Calculated properties

* hexagonal Nb2Co3Ga (space group P6_3/mmc): PBE net magnetic moment 0.01 μB/formula unit
* CeRhAsN (space group P4/nmm): r²SCAN magnetic moment 0.00 μB per formula unit
* trirutile iron tellurate: rSCAN (remark: other calculations of this phase find no net moment) magnetic moment per formula unit 10.00 μB
* monoclinic LiGeTaO5 (space group P2_1/c): r²SCAN total spin moment 0.00 μB per formula unit
* ThSiO4 (space group I41/a): r²SCAN total spin moment per formula unit 0.00 μB
* tetragonal Cr2NiPt (space group I4/mmm): PBE net moment 0.00 μB/formula unit
* tetragonal La4Mn3FeSi4 (space group I-42m): PW91 (remark: another spin order may be lower) total magnetic moment per formula unit 5.22 μB
* Hf2VSe4Te2 (space group Cm): rev-vdW-DF2 (remark: another spin order may be lower) total magnetic moment 1.36 μB per formula unit
* tetragonal Li8Au (space group I4/mmm): r²SCAN net magnetic moment 0.00 μB per formula unit
* triclinic Mg2SnMoSe6 (space group P1): r2SCAN+rVV10 magnetic moment 0.00 μB/formula unit
* orthorhombic FeAsP (space group P2_12_12_1): r²SCAN magnetic moment 0.00 μB per formula unit
* cubic CrCo2Ge (space group Fm-3m): SCAN magnetic moment per formula unit 4.00 μB
* rhombohedral ScHf3Fe4 (space group R-3m): r²SCAN total magnetic moment per formula unit 0.00 μB
* tetragonal double perovskite barium holmium tantalate: r²SCAN (remark: 4f moments left out) total magnetic moment 0.00 μB per formula unit
* VWN3 (space group P21/c): r²SCAN net magnetic moment 0.00 μB per formula unit
* SrCu(SO4)2 (space group P-1): r2SCAN+U net magnetisation per formula unit 0.00 μ_B
* MnGaGe (space group P4/nmm): LDA (remark: other calculations of this phase find no net moment) total magnetic moment 1.99 μB per formula unit
* W5Al2C4 (space group R3m): r²SCAN total magnetic moment 0.00 μB/formula unit
* Fe2PtNi5 (space group Cmmm): WC (remark: another spin order may be lower) magnetic moment per formula unit 9.54 μB
* monoclinic La2ZnSnO6 (space group P2_1/c): r²SCAN net moment 0.00 μB/formula unit
* triclinic Li2Hf3O7 (space group P-1): HSE06 net magnetic moment 0.00 μB per formula unit
* monoclinic HfV2Te4 (space group Cm): LDA total magnetic moment 0.01 μB/formula unit
* tetragonal ZnHfTe (space group P4/nmm): PBEsol magnetic moment per formula unit 0.00 μB
* tetragonal HoAgTe2 (space group P-42_1m): HSE06 (remark: other calculations of this phase find no net moment) net magnetic moment 4.0 μB/formula unit
* cubic TiCo4Cu (space group F-43m): WC (remark: doubtful) net moment per formula unit 3.76 μB
* Ni3TlO4 (space group I4/m): PBE+U total magnetic moment 0.00 μB per formula unit
* monoclinic KSr2SbS4 (space group Cm): r2SCAN+rVV10 total magnetic moment 0.00 μB per formula unit
* SrCrO2 (space group P4/mmm): r2SCAN+rVV10 magnetic moment 0.00 μB/formula unit
* RbHTeO3 (space group P1): PBE0 total magnetic moment 0.00 μB per formula unit
* rhombohedral SrCuF6 (space group R-3m): WC (remark: doubtful: the run may have ended in a false, metastable or unconverged electronic or spin state) magnetic moment 0.00 μB per formula unit
* calcium magnesium metasilicate diopside: HSE06 total magnetic moment 0.00 μB per formula unit
* monoclinic Rb2P2MnS6 (space group P2_1/c): HSE06 (remark: other calculations of this phase find no net moment) magnetic moment per formula unit 5.00 μB